{"formula": "strontium indium germanide Sr2InGe2", "sg": "P4/mbm", "xc": "r2SCAN", "Sr 4d partial density of states at the Fermi level per eV per Sr atom": 0.39, "In 5s partial density of states at the Fermi level per eV per In atom": 0.095, "In 5p partial density of states at the Fermi level per eV per In atom": 0.29, "Ge 4s partial density of states at the Fermi level per eV per Ge atom": 0.027, "Ge 4p partial density of states at the Fermi level per eV per Ge atom": 0.42}
{"formula": "strontium gallium nitride Sr3Ga2N4", "sg": "Pnna", "xc": "r2SCAN+rVV10", "magnetic moment [μB/atom]": 0.00}
{"formula": "Li4CuNBrCl", "sg": "Imm2", "xc": "HISS", "bulk modulus B [GPa]": 39}
{"formula": "C12H20N2O5", "sg": "P-1", "xc": "HSE06", "computed band gap [eV]": 2.36}